Computed values

crystal, space group, system, method, remark, result
monoclinic Cr₃Ir₇, C2/m, -, DFT-r2SCAN, -, largest atom-resolved magnetic moment 2.54 μ_B; magnetic polarization J 0.00 T; magnitude of the spin polarization at the Fermi level 0.00 %; E(lowest non-FM order) − E(FM) -86 meV per magnetic atom
orthorhombic Y₂TeS₂, Immm, -, r2SCAN+rVV10, -, vibrational free energy F_vib at T = 50 K 31 meV per atom; vibrational free energy F_vib at T = 100 K 26 meV per atom; vibrational free energy F_vib at T = 200 K 5 meV per atom; vibrational free energy F_vib at T = 298 K -27 meV per atom; vibrational free energy F_vib at T = 600 K -166 meV per atom; vibrational free energy F_vib at T = 1000 K -411 meV per atom
amorphous 68.2SiO₂–17.6La₂O₃–14.1CaO (mol%), -, -, r2SCAN+rVV10, a learned potential made the glass, minimum thermal conductivity at 300 K (Cahill-Pohl model) 0.90 W/(m K); Cahill-Pohl minimum thermal conductivity at high temperature 1.0 W/(m K); longitudinal acoustic velocity 5.04 km s⁻¹; transverse sound velocity vt 2.70 km s⁻¹
orthorhombic Zr₃Ge₅, Cmcm, -, DFT-r2SCAN, -, net spin moment 0.00 μB/atom
monoclinic AlB₂N₃, Cm, pressurized to 7.5 GPa, RS-DDH, -, calculated energy band gap 4.31 eV
monoclinic Mn₄Ni₄GeSi₃, Pm, -, DFT-r2SCAN, -, per-atom electron population of the occupied Mn(3d) states 5.8; centroid of the occupied Mn 3d PDOS (EF = 0) -2.79 eV; per-atom electron population of the occupied Ni(3d) states 8.9; centroid of the occupied Ni 3d PDOS (EF = 0) -2.61 eV; per-atom electron population of the occupied Ge(4s) states 1.5; centroid of the occupied Ge 4s PDOS (EF = 0) -9.92 eV
Ca3Ta2Si, P4/nmm, (001) surface, DFT-r2SCAN, -, E_surf 0.54 J/m²
cubic CuBC₄N₄, P4̄3m, -, GLLB-SC, -, "calculated Eg,dir − Eg (GLLB-SC) 0.11 eV"
beta-InSe, P6₃/mmc, holes, r2SCAN + spin-orbit coupling, "The undoped crystal's own electrons and holes change the coefficient by 10 μV/K or more up to 10¹⁸ per cm³ at 900 K, and the second set's often at heavier doping and lower temperature too. Those values hang on the gap, and on giving electrons and holes the same relaxation time. r2SCAN usually makes a gap too narrow. HSE06 gives these bands a gap of 1.18 eV", "S (300 K, doping 1e+18 cm⁻³) 425 uV/K; S (300 K, doping 1e+19 cm⁻³) 234 uV/K; S (300 K, doping 1e+20 cm⁻³) 82 uV/K"
hexagonal La₂Zn₃Al₆(101̄0) surface, P6̄2m, 6.7 Å thick layer, DFT-r2SCAN, -, calculated energy band gap 0.00 eV
C2HgN2Te2, Cmce, -, r2SCAN+D3(BJ), -, "near-Fermi-level density of states (DOS, window half-width ≈ 0.4 eV) 0.344 states/eV per atom"
CsMgGaTe3, Cmcm, -, optB86b-vdW, -, volumetric mass density 4.87 g/cm3